| Compound | Space group | Functional | Unit cell volume [Å³] | Number of formula units Z |
|---|---|---|---|---|
| Ag3NpCl7 | Cm | r²SCAN+rVV10 | 596.2 | 2 |
| VNi8 | I4/mmm | r²SCAN+rVV10 | 189.5 | 2 |